Calculations on RuZrCoO6 (P-31c) with PET-OMat, harmonic, on a structure that the potential relaxed and DFT didn't yield an upper edge divided by lower edge of the lowest-frequency gap in the phonon spectrum computed with a machine-learning force field (1 without a gap) of 1.11, an EZP (ML potential) of 68.1 meV atom⁻¹ and a S_vib (298 K, MLIP) of 157.5 J/(mol K).
Calculations on a (001)-oriented surface of Mn4NbP2 (P4_2/mnm) (film thickness 3.6 Å) with PBEsol+DMFT yield a γ of 53.046 mJ/(mol K²).
Calculations on SnSc2YB (P4/mmm) with r2SCAN yield a formation energy relative to the convex hull of 89 meV atom⁻¹, an energy of cohesion of 4.96 eV atom⁻¹, a D(EF) of 0.22 per eV per atom, a bare Sommerfeld coefficient of 2.55 mJ/(mol K²), a ρ of 4.68 g/cc and a formation energy with SOC of -0.639 eV atom⁻¹.
Calculations on GdFe2 (F-43m) with PBEsol+DMFT yield a γ of 44.88 mJ/(mol K²).
Calculations on IrNi7 (P4/mmm) with PBEsol+DMFT yield a γ of 93.60 mJ/(mol K²).
Calculations on Ti2Ni6B (Fm-3m) with PBEsol+DMFT yield a γ of 37.908 mJ/(mol K²).
With r2SCAN+rVV10, we obtain for As2O3 (P21) a vib. entropy (50 K) of 16.0 J/(mol K), a vib. entropy (100 K) of 39.0 J/(mol K), a vib. entropy (200 K) of 80.5 J/(mol K), a vib. entropy (298 K) of 114.5 J/(mol K), a vib. entropy (600 K) of 189.0 J/(mol K) and a vib. entropy (1000 K) of 249.5 J/(mol K). In the lab, As2O3 (arsenolite, Fd-3m) shows a standard entropy of 25.6 cal/(mol K) (298.15 K).
With PET-OMAD-S (machine-learned potential), we obtain for BeCuInSe3 (Cm) a lowest optical phonon frequency at Γ (imaginary shown as negative) of 55.61 cm⁻¹, a coefficient of linear expansion at 300 K averaged over the three principal axes of 6.977 ppm/°C, an average Grüneisen parameter at 300 K of 0.759, an isobaric heat capacity at 300 K of 136.98 J/(mol K) and a S(298.15 K) of 205.26 J/(mol K).
Calculations on La3Pt3Ge (C2/m) with r2SCAN yield a formation energy relative to the convex hull of 86 meV atom⁻¹, an energy of cohesion of 5.83 eV atom⁻¹, a D(EF) of 0.73 per eV per atom, a bare Sommerfeld coefficient of 11.97 mJ/(mol K²), a ρ of 10.62 g/cc and a formation energy with SOC of -1.135 eV atom⁻¹.
Calculations on Ba2Pt4AuGa3 (P-4m2) with r2SCAN yield a formation energy relative to the convex hull of 103 meV atom⁻¹, an energy of cohesion of 4.66 eV atom⁻¹, a D(EF) of 0.41 per eV per atom, a bare Sommerfeld coefficient of 9.8 mJ/(mol K²), a ρ of 11.37 g/cc and a formation energy with SOC of -0.753 eV atom⁻¹.
With r2SCAN, we obtain for Co2FeMn (P4/mmm) a formation energy relative to the convex hull of 19 meV atom⁻¹, an energy of cohesion of 4.54 eV atom⁻¹, a D(EF) of 0.47 per eV per atom, a bare Sommerfeld coefficient of 4.40 mJ/(mol K²) and a ρ of 8.22 g/cc.
Calculations on Sc4Co4Ga (C2/m) with r2SCAN yield a formation energy relative to the convex hull of 119 meV atom⁻¹, an energy of cohesion of 4.49 eV atom⁻¹, a D(EF) of 0.69 per eV per atom, a bare Sommerfeld coefficient of 14.67 mJ/(mol K²) and a ρ of 5.48 g/cc.
Calculations on TiCr2Na2S6 (C2/m) with r2SCAN yield a vib. entropy (50 K) of 19 J/(mol K), a vib. entropy (100 K) of 78 J/(mol K), a vib. entropy (200 K) of 201 J/(mol K), a vib. entropy (298 K) of 295 J/(mol K), a vib. entropy (600 K) of 476 J/(mol K) and a vib. entropy (1000 K) of 614 J/(mol K).
Calculations on Ni3Sn4 with 2/12 substitution of Sn atoms by Bi with r2SCAN (remark: it fails the test of stability) yield a (V_compound − V_elements)/V_elements of -13.7 %, a ΔHf of -0.183 eV/atom and an energy above the convex hull of competing phases of 0.054 eV/atom.
With r2SCAN+rVV10, we obtain for GaCoSr (P4/nmm) a formation energy relative to the convex hull of 150 meV atom⁻¹, an energy of cohesion of 3.51 eV atom⁻¹, a D(EF) of 0.72 per eV per atom, a bare Sommerfeld coefficient of 5.07 mJ/(mol K²) and a ρ of 5.31 g/cc.
Calculations on TiNi (nitinol) (R-3m) with PBEsol+DMFT yield a γ of 5.326 mJ/(mol K²).
Calculations on cubic zirconium nitride with r2SCAN with the coupling to phonons yield an electronic heat capacity coefficient γel (r2SCAN functional) of 2.82 mJ/(mol K²). Measurements on ZrN (Fm-3m) find a Sommerfeld coefficient of 2.66 mJ/(mol K²) (nearly stoichiometric composition).
Calculations on amorphous Zr65Cu35 with r2SCAN (remark: a learned potential made the glass) yield a total DOS at the Fermi level of 0.94 per eV per atom and an unrenormalized Sommerfeld coefficient γ of 2.6 ×10⁻⁴ k_B/K per atom.
Calculations on a (100)-oriented surface of MoW4Nb (C2/m) (film thickness 7.8 Å) with PBEsol+DMFT yield a γ of 11.052 mJ/(mol K²).
With r2SCAN, we obtain for Cr2TiB4 (Immm) a formation energy relative to the convex hull of 55 meV atom⁻¹, an energy of cohesion of 5.87 eV atom⁻¹, a D(EF) of 0.50 per eV per atom, a bare Sommerfeld coefficient of 8.19 mJ/(mol K²) and a ρ of 5.43 g/cc.
Calculations on Nb2SnCoO8 (Pmna) with a learned potential, harmonic, on a structure that the potential relaxed and DFT didn't yield an upper edge divided by lower edge of the lowest-frequency gap in the phonon spectrum computed with a machine-learning force field (1 without a gap) of 1, an EZP (ML potential) of 70.3 meV atom⁻¹ and a S_vib (298 K, MLIP) of 216 J/(mol K).
With r2SCAN+rVV10, harmonic, we obtain for PbGeTe2 (R3m) a r2SCAN first phonon gap ω_top/ω_bottom (no gap = 1) of 1, a r2SCAN zero-point vibrational energy of 15.3 meV atom⁻¹ and a r²SCAN-calculated S_vib at 298 K of 200.0 J/(mol K).
Calculations on Al2Pd2La (I4/mmm) with r2SCAN yield a formation energy relative to the convex hull of 21 meV atom⁻¹, an energy of cohesion of 4.73 eV atom⁻¹, a D(EF) of 0.70 per eV per atom, a bare Sommerfeld coefficient of 8.30 mJ/(mol K²) and a ρ of 6.79 g/cc.
Calculations on IrMgSr2O6 (I4/m) with r2SCAN yield a constant-volume heat capacity (Cv, 50 K) of 38 J/(mol K), a constant-volume heat capacity (Cv, 100 K) of 92 J/(mol K), a constant-volume heat capacity (Cv, 200 K) of 162 J/(mol K), a constant-volume heat capacity (Cv, 298 K) of 197 J/(mol K), a constant-volume heat capacity (Cv, 600 K) of 233 J/(mol K) and a constant-volume heat capacity (Cv, 1000 K) of 243 J/(mol K).